[r2SCAN with spin–orbit coupling] ordered MgTe₀.₇₅Se₀.₂₅ (R3m, No. 160), electrons: max. power factor/τ (Seebeck magnitude ≥ 100 μV/K, T = 300 K) = 1.9 ×10¹⁰ W/(m K² s), max. power factor/τ (Seebeck magnitude ≥ 100 μV/K, T = 600 K) = 5.2 ×10¹⁰ W/(m K² s), max. power factor/τ (Seebeck magnitude ≥ 100 μV/K, T = 900 K) = 22 ×10¹⁰ W/(m K² s)
[HSE06 with spin–orbit coupling] Al₇BN₈ (Cm, No. 8), holes: max. power factor/τ (Seebeck magnitude ≥ 100 μV/K, T = 300 K) = 7.8 ×10¹⁰ W/(m K² s)
[r2SCAN with spin–orbit coupling] HfRhBi (F4̄3m, No. 216), holes (remark: The undoped crystal's own electrons and holes change the coefficient by 10 μV/K or more up to 10¹⁸ per cm³ at 600 K and up to 10¹⁹ at 900 K, and the second set's often at heavier doping and lower temperature too. Those values hang on the gap, and on giving electrons and holes the same relaxation time. HSE06 gives these bands a gap of 0.76 eV): max. power factor/τ (Seebeck magnitude ≥ 100 μV/K, T = 600 K) = 27 ×10¹⁰ W/(m K² s)
[r2SCAN with spin–orbit coupling] beta-stannous sulfide, holes (remark: The undoped crystal's own electrons and holes change the coefficient by 10 μV/K or more up to 10¹⁸ per cm³ at 600 K and up to 10¹⁹ at 900 K, and the second set's often at heavier doping and lower temperature too. Those values hang on the gap, and on giving electrons and holes the same relaxation time. r2SCAN usually makes a gap too narrow. HSE06 gives these bands a gap of 0.55 eV): max. power factor/τ (Seebeck magnitude ≥ 100 μV/K, T = 300 K) = 5.5 ×10¹⁰ W/(m K² s)
[r2SCAN with spin–orbit coupling] cadmium(II) selenide (Fm3̄m, No. 225), electrons (remark: The undoped crystal's own electrons and holes change the coefficient by 10 μV/K or more up to 10¹⁹ per cm³ at 300 K, up to 10²⁰ at 600 K and up to 10²⁰ at 900 K, and the second set's often at heavier doping and lower temperature too. Those values, of which some even have their sign reversed, hang on the overlap, and on giving electrons and holes the same relaxation time. r2SCAN can close a real gap. HSE06 gives these bands a gap of 0.27 eV): maximum PF/τ at 300 K = 4.4 ×10¹⁰ W/(m K² s), maximum PF/τ at 600 K = 12 ×10¹⁰ W/(m K² s), maximum PF/τ at 900 K = 23 ×10¹⁰ W/(m K² s)
[HSE06 with spin–orbit coupling] LaYO₂Te (I4mm, No. 107), holes: maximum PF/τ at 300 K = 45 ×10¹⁰ W/(m K² s), maximum PF/τ at 600 K = 94 ×10¹⁰ W/(m K² s), maximum PF/τ at 900 K = 130 ×10¹⁰ W/(m K² s)
[r2SCAN with spin–orbit coupling] CaZnAs (C2/m, No. 12), electrons (remark: The undoped crystal's own electrons and holes change the coefficient by 10 μV/K or more up to 10¹⁸ per cm³ at 600 K and up to 10¹⁹ at 900 K, and the second set's often at heavier doping and lower temperature too. Those values hang on the gap, and on giving electrons and holes the same relaxation time. r2SCAN usually makes a gap too narrow. HSE06 gives these bands a gap of 0.77 eV): max. power factor/τ (Seebeck magnitude ≥ 100 μV/K, T = 300 K) = 4.5 ×10¹⁰ W/(m K² s)
[HSE06 with spin–orbit coupling] B2AsP (I-42d), holes: max. power factor/τ (Seebeck magnitude ≥ 100 μV/K, T = 300 K) = 11 ×10¹⁰ W/(m K² s)
[HSE06 with spin–orbit coupling] NaSb (P2₁/c, No. 14), holes: maximum PF/τ at 300 K = 12 ×10¹⁰ W/(m K² s), maximum PF/τ at 600 K = 24 ×10¹⁰ W/(m K² s), maximum PF/τ at 900 K = 30 ×10¹⁰ W/(m K² s)
[r2SCAN with spin–orbit coupling] AgBSe2 (I-42d), electrons: max. power factor/τ (Seebeck magnitude ≥ 100 μV/K, T = 300 K) = 4.1 ×10¹⁰ W/(m K² s), max. power factor/τ (Seebeck magnitude ≥ 100 μV/K, T = 600 K) = 39 ×10¹⁰ W/(m K² s)
[HSE06 with spin–orbit coupling] CuScTiS₄ (Imma, No. 74), electrons: max. power factor/τ (Seebeck magnitude ≥ 100 μV/K, T = 300 K) = 2.2 ×10¹⁰ W/(m K² s), max. power factor/τ (Seebeck magnitude ≥ 100 μV/K, T = 600 K) = 15 ×10¹⁰ W/(m K² s)
[HSE06 with spin–orbit coupling] silver tantalate (R3c, No. 161), holes: maximum PF/τ at 300 K = 28 ×10¹⁰ W/(m K² s), maximum PF/τ at 600 K = 34 ×10¹⁰ W/(m K² s), maximum PF/τ at 900 K = 33 ×10¹⁰ W/(m K² s)
[r2SCAN with spin–orbit coupling] Hf₂N₂S (P3̄m1, No. 164), holes: max. power factor/τ (Seebeck magnitude ≥ 100 μV/K, T = 900 K) = 18 ×10¹⁰ W/(m K² s)
[r2SCAN with spin–orbit coupling] Ag₄CdGe₂S₇ (Cc, No. 9), holes (remark: The undoped crystal's own electrons and holes change the coefficient by 10 μV/K or more up to 10¹⁸ per cm³ at 900 K, and the second set's often at heavier doping and lower temperature too. Those values hang on the gap, and on giving electrons and holes the same relaxation time. r2SCAN usually makes a gap too narrow. HSE06 gives these bands a gap of 1.85 eV): maximum PF/τ at 300 K = 6.0 ×10¹⁰ W/(m K² s), maximum PF/τ at 600 K = 8.3 ×10¹⁰ W/(m K² s), maximum PF/τ at 900 K = 8.8 ×10¹⁰ W/(m K² s)
[HSE06 with spin–orbit coupling] Sn₅O₂(PO₄)₂ (P1̄, No. 2), holes: maximum PF/τ at 300 K = 6.9 ×10¹⁰ W/(m K² s), maximum PF/τ at 600 K = 12 ×10¹⁰ W/(m K² s), maximum PF/τ at 900 K = 18 ×10¹⁰ W/(m K² s)
[HSE06 with spin–orbit coupling] terlinguaite (Hg₂OCl), holes: maximum PF/τ at 300 K = 12 ×10¹⁰ W/(m K² s), maximum PF/τ at 600 K = 25 ×10¹⁰ W/(m K² s), maximum PF/τ at 900 K = 31 ×10¹⁰ W/(m K² s)